| Formula | Space group | experimental value | Method | Remark | Result |
|---|---|---|---|---|---|
| AlP₃Sr₃ | Cmce, No. 64 | - | r²SCAN+rVV10 | - | vibrational free energy at 50 K 35 meV/atom; vibrational free energy at 100 K 31 meV/atom; vibrational free energy at 200 K 13 meV/atom; vibrational free energy at 298 K -16 meV/atom; vibrational free energy at 600 K -146 meV/atom; vibrational free energy at 1000 K -377 meV/atom |
| tetragonal dimolybdenum nitride (001) on top of cubic cadmium sulfide (100) | - | - | r²SCAN+rVV10 | this method failed a lab check: work of separation | interfacial work of separation 2.03 J/m2 |
| AlGeO₃ | P3̄1m, No. 162 | - | DD-r²SCANH with spin-orbit coupling | - | DD-r2SCANH minimum direct gap minus fundamental gap 0.00 eV |
| MnCr3O8 | Cmc21 | - | r²SCAN+U | - | EFG Vzz (Mn) -1.47 ×10²¹ V/m²; EFG asymmetry parameter η at the Mn site 0.49; modulus of the manganese nuclear quadrupole coupling e²Qq/h 11.7 MHz; max. NQR freq. (Mn) 3.37 MHz |
| As₂HLiSr₃ | Pnma, No. 62 | - | r²SCAN | - | ε(0) 15.9 |
| cubic gold(111)/tetragonal copper aluminum disulfide (110) contact, lattice match 2 | - | - | r²SCAN+rVV10 with HSE06 band edges | this method failed a lab check: a barrier's change between two metals on one substrate | electron Schottky barrier 2.03 eV; hole Schottky barrier 1.11 eV |
| Ga2Te3 | Imm2 | Ga2Te3 (zinc-blende, F-43m): Debye temperature 245 K (polycrystal, from elastic constants, sound velocities) | GGA-PBEsol | - | isotropic shear modulus μ (Hill approximation) 17.65 GPa; E_Hill 43.68 GPa; Poisson's ratio (Voigt–Reuss–Hill average) 0.238; polycrystalline P-wave velocity 3.008 km/s; S-wave velocity of the polycrystalline material 1.765 km/s; Debye temperature ΘD from the average sound velocity 186.2 K |
| HfMoTiZn | P4mm, No. 99 | - | r²SCAN | - | phonon-induced electrical resistivity parallel to the basal plane at room temperature 29.36 micro-ohm cm; phonon-limited electrical resistivity ρc at room temperature 46.30 micro-ohm cm; electron-phonon coupling strength λ 0.583; electron mean free path at room temperature 3.414 nm |
| PPd₂ | Fm3̄m, No. 225 | - | LDA | - | lowest optical phonon frequency at Γ (imaginary shown as negative) 169.6 cm^-1 |
| MgN₂Zn₂ | P3̄m1, No. 164 | - | HSEsol | - | theoretical Eg^dir 1.448 eV |
| Cl₆CsIn₂Pu | C2, No. 5 | - | r²SCAN+U | - | total magnetic moment per atom 0.50 μ_B/atom |
| BaCrCuSe₃ | P2₁/m, No. 11 | - | r²SCAN | - | energy offset ΔE to the next same-spin valence band 0.01 eV |